Computed values

We ran PET-OMAD-S (machine-learned potential) on AuSn$_{3}$ (Pm$\bar{3}$m) and found that its cell volume is 94.67 Å³ and its number of atoms in the cell is 4. When HfSi$_{3}$C$_{4}$ (R3m) is calculated with hybrid DFT (HSE06), the cell volume (hexagonal axes, 24 atoms) is 279.2 Å³. When VHf2NbC4 (Cmmm) is calculated with DFT (PBEsol), the cell volume (Z = 2) is 177.0 Å³ and the volume per atom is 11.06 Å³. When Hg$_{2}$P$_{2}$Se$_{6}$ (R$\bar{3}$) is calculated with r²SCAN+rVV10, the cell volume (hexagonal axes) is 763.8 Å³, the number of atoms in the cell is 30 and the volume per atom is 25.46 Å³. We ran EAM (force field) on PtPdNi$_{5}$ (Imm2) and found that its cell volume (14 atoms) is 168.3 Å³. When yttrium oxide bromide (YOBr) (P4/nmm) is calculated with DFT (r2SCAN), the cell volume (6 atoms) is 126.0 Å³. We ran r²SCAN+rVV10 on Hg$_{17}$Te$_{2}$ (P$\bar{3}$m1) and found that its cell volume is 510.2 Å³ and its number of formula units Z is 1. When Rh$_{2}$ZnGe$_{2}$ (P$\bar{3}$m1) is calculated with DFT (r2SCAN), the cell volume is 77.50 Å³ and the number of atoms in the cell is 5. When MnOs$_{2}$Al$_{3}$ (Cmmm) is calculated with DFT (r2SCAN), the cell volume (Z = 2) is 163.5 Å³. When trigonal WVS₂Se₂ (P3m1) is calculated with PBE+D3(BJ), the cell volume is 109.1 Å³, the number of formula units Z is 1 and the volume per atom is 18.18 Å³. When In2Ga2Te5Se (Cm) is calculated with rVV10, the cell volume is 647.6 Å³ and the number of formula units Z is 2. When Pb4SnSe3Te2 (R3m) is calculated with hybrid DFT (HSE06), the cell volume (hexagonal axes, 30 atoms) is 930.1 Å³. We ran MEAM (force field) on molybdenum (Mo) (Fm$\bar{3}$m) and found that its cell volume (4 atoms) is 62.87 Å³. We ran DFT (r2SCAN) on thallic chloride (TlCl$_{3}$) (C2/m) and found that its cell volume (16 atoms) is 475.4 Å³ and its volume per atom is 29.71 Å³. We ran r²SCAN+rVV10 on Ge$_{2}$Se$_{3}$ (R$\bar{3}$m) and found that its cell volume (hexagonal axes) is 332.1 Å³, its number of formula units Z is 3 and its volume per atom is 22.14 Å³. We ran PET-OMAD-S (machine-learned potential) on GeBi2Se2Te2 (Imm2) and found that its cell volume (Z = 2) is 420.0 Å³. When AcZrSbO$_{6}$ (P$\bar{3}$1c) is calculated with DFT (r2SCAN), the cell volume (Z = 2) is 273.4 Å³. We ran DFT (PBEsol) on NiHg4 (Im-3m) and found that its cell volume is 217.9 Å³, its number of atoms in the cell is 10 and its volume per atom is 21.79 Å³. When fluorite-type nickel disilicide is calculated with DFT (LDA), the cell volume is 154.2 Å³, the number of atoms in the cell is 12 and the volume per atom is 12.85 Å³. When VPt (P4/mmm) is calculated with DFT (PBEsol), the cell volume is 27.54 Å³, the number of formula units Z is 1 and the volume per atom is 13.77 Å³. We ran r²SCAN+rVV10 on Pb2Br3Cl (P3m1) and found that its cell volume is 407.5 Å³ and its number of formula units Z is 2. When A15 V$_{3}$Rh is calculated with mBEEF, the cell volume (Z = 2) is 106.1 Å³. When V$_{5}$Ge$_{3}$ (I4/mcm) is calculated with PBE0, the cell volume is 455.0 Å³, the number of formula units Z is 4 and the volume per atom is 14.22 Å³. We ran r²SCAN+rVV10 on C$_{11}$H$_{18}$Cl$_{2}$N$_{4}$OPdS (P$\bar{1}$) and found that its cell volume (76 atoms) is 798.8 Å³ and its volume per atom is 10.51 Å³. When HfTa$_{2}$N$_{4}$ (Cmcm) is calculated with DFT (r2SCAN), the cell volume is 310.5 Å³, the number of formula units Z is 4 and the volume per atom is 11.09 Å³. When Mn$_{2}$NiZn$_{9}$ (P$\bar{1}$) is calculated with DFT (r2SCAN), the cell volume (12 atoms) is 163.4 Å³. When K2BaW2O8 (R-3m) is calculated with CHGNet 0.3.0 (machine-learned potential), the cell volume (hexagonal axes, 39 atoms) is 733.8 Å³. When Y$_{2}$NiGe$_{3}$ (P6/mmm) is calculated with MACE-MPA-0 (machine-learned potential), the cell volume (12 atoms) is 238.8 Å³. When rutile tantalum(IV) oxide is calculated with hybrid DFT (HSE06), the cell volume (Z = 2) is 70.08 Å³. We ran DFT (PBEsol) on Sr$_{2}$PdPtAs$_{2}$ (Pc) and found that its cell volume is 272.2 Å³ and its number of formula units Z is 2. When Al$_{3}$BP$_{3}$As (Pmm2) is calculated with mBEEF, the cell volume is 147.7 Å³, the number of atoms in the cell is 8 and the volume per atom is 18.46 Å³. When HfNiSi$_{3}$ (Cmmm) is calculated with PET-OMat-S (machine-learned potential), the cell volume is 297.7 Å³, the number of atoms in the cell is 20 and the volume per atom is 14.89 Å³.